DFT results

crystal  space group  system  functional  remark  result
PrP2  P21/c  -  DFT-HSE06  4f levels left out  calculated band gap 0.0 eV
NbSbF10  P-1  -  r²SCAN+rVV10  -  hole mass (at 32° from [11−1]) 19 m_e; hole mass (at 13° from [011]) 35 m_e
Na2Se3  Pnma  interstitial H  r²SCAN with HSE06 band edges  -  transition level above valence band (+1/-1) 0.55 eV; transition level below conduction band (+1/-1) 0.85 eV
CaAu8In2  C2/m  -  DFT-r2SCAN  -  absorption of a small sphere in water (400 to 700 nm) 18 μm²/μm³; absorption of a small sphere in water (700 to 1350 nm) 2.5 μm²/μm³
TiRuP  P-62m  -  DFT-r2SCAN  -  percent change of axes for 1 percent of volume (a) 0.30; percent change of axes for 1 percent of volume (c) 0.39
Ag2MnF6  P42/mnm  -  r²SCAN+U  has imaginary modes; without LO-TO splitting  highest zone-center phonon frequency 614 cm-1
Ba4GdMn3O12  R-3m  recoil-free γ-ray resonance absorption by gadolinium-155  DFT-r2SCAN  -  isomer shift against a source in SmPd3 (Gd) 0.36 mm/s; quadrupole coupling (Gd) -0.47 mm/s; field gradient Vzz (Gd) -1.06 ×10²¹ V/m²; field gradient's asymmetry (Gd) 0.00
BaSr2O3  P-3m1  -  DFT-r2SCAN  -  field gradient Vzz (Ba) -9.58 ×10²¹ V/m²; field gradient's asymmetry (Ba) 0.00; quadrupole coupling size (Ba) 54.6 MHz; highest NQR line (Ba) 27.3 MHz; field gradient Vzz (Sr) 1.84 ×10²¹ V/m²; field gradient's asymmetry (Sr) 0.00
smithsonite (ZnCO3)  R-3c  p-type carriers  r²SCAN + SOC  -  Seebeck coefficient at 300 K (doping 1e+18 per cm³) 718 μV/K; Seebeck coefficient at 300 K (doping 1e+19 per cm³) 520 μV/K; Seebeck coefficient at 300 K (doping 1e+20 per cm³) 325 μV/K; Seebeck coefficient at 300 K (doping 1e+21 per cm³) 149 μV/K
TiTa5C3  C2/m  -  r²SCAN, from the Fermi surface  -  mean plasma frequency 4.12 eV
Sc3S4  Cmmm  -  r²SCAN with the coupling to phonons  -  Sommerfeld coefficient γ in r2SCAN, with any correction for spin-orbit coupling 5.25 mJ/(mol K²)
MgAg2In  Fm-3m  -  DFT-r2SCAN  -  density 7.869 g/cm³; mean distance to the nearest neighbour 2.897 Å; lattice constant a 6.691 Å; mean distance from the Mg site to its 8 nearest neighbours 2.897 Å